Zr2SSeTe2 (Imm2, No. 44) | r²SCAN | unit cell volume: 356.0 Å³ | number of formula units Z: 2
Zn4Cd3SSe6 (Cm, No. 8) | PET-MAD-S 1.6 (machine-learned potential) | unit cell volume: 690.5 Å³ | number of formula units Z: 2
marshite (copper monoiodide) | r²SCAN | cell volume V: 218.6 Å³ | number of atoms in the cell: 8 | volume per atom: 27.32 Å³
InBNAs (P3m1, No. 156) | DFT-LDA | unit cell volume (8 atoms): 111.5 Å³
Pd5PtGe3 (Amm2) | GGA-PBEsol | volume of the conventional unit cell: 266.9 Å³ | number of atoms in the cell: 18
InAc2Te (Fm-3m, No. 225) | r²SCAN | cell volume (Z = 4): 560.5 Å³
In5IrSr (P4/mmm, No. 123) | r²SCAN | unit cell volume (Z = 1): 171.2 Å³ | volume per atom: 24.45 Å³
CrIr2O6 (P4_2/mnm, No. 136) | PBE+U | unit cell volume: 194.2 Å³ | number of atoms in the cell: 18
Mg2Cd3S5 (Cm) | GGA-PBEsol | cell volume: 476.0 Å³ | number of formula units Z: 2
Ga2ScLuO6 (P-3m1, No. 164) | SevenNet-l3i5 (machine-learned potential) | cell volume: 117.4 Å³ | number of formula units Z: 1
RbTl2YCl6 (R3) | r2SCAN+rVV10 | volume of the unit cell (hexagonal axes): 977.1 Å³ | number of atoms in the cell: 30 | volume per atom: 32.57 Å³
Pt4Pd (R-3m) | PET-MAD-S 1.6 (machine-learned potential) | volume of the unit cell (hexagonal axes): 229.6 Å³ | number of atoms in the cell: 15
manganese(III) arsenate (Cc, No. 9) | r2SCAN+U | volume of the unit cell (Z = 4): 270.0 Å³ | volume per atom: 11.25 Å³
AgPt (Fddd, No. 70) | r²SCAN | conventional cell volume (16 atoms): 258.3 Å³
CaSc2ZrN4 (I4/mmm) | r²SCAN | unit-cell volume (16 atoms): 196.3 Å³ | volume per atom: 12.27 Å³
W2In3Se7 (P-6, No. 174) | r²SCAN | unit cell volume (24 atoms): 648.7 Å³